First-principles data

At the r²SCAN+rVV10 level, Ba₂MgP₂ [Ibam, orthorhombic] shows a shortest Mg–P bond length of 2.60 Å and a shortest Ba–P bond length of 3.26 Å. According to HSE, CsFeCrCl₆ [C2, monoclinic] has a calculated band gap of 2.72 eV. According to r²SCAN+rVV10, YNiSb(110) with a Rh₂P(110) overlayer has a smallest cross-interface atomic separation of 2.28 Å and an interface dipole barrier of 1.33 eV. At the r²SCAN level, Pd₄CuAg₃ [I4/mmm, tetragonal] shows an optical reflectivity R at 450 nm of 51 %, an optical reflectivity R at 550 nm of 58 %, an optical reflectivity R at 633 nm of 61 % and an optical reflectivity R at 650 nm of 61 %. According to r²SCAN, Ag₂AuBi [P4/mmm, tetragonal] has an optical reflectivity R at 450 nm of 60 %, an optical reflectivity R at 550 nm of 66 %, an optical reflectivity R at 633 nm of 70 % and an optical reflectivity R at 650 nm of 71 %. At the r²SCAN level, TiCrRe₂ [Fm3̄m, cubic] shows a bulk elastic modulus of 286 GPa. At the GGA-PBEsol level, Ta₃Ag [Pm3̄n, cubic] shows a volume per atom of 17.4 Å³/atom. At the PBEsol+DMFT level, C54 TiSi₂ (+1.2% uniaxial strain along [001]) shows a long-time d-shell moment in the paramagnet (maximum over sites) of 0.056 μ_B, a maximum equal-time d-shell moment of 1.639 μ_B and a quasiparticle mass renormalisation of 1.097.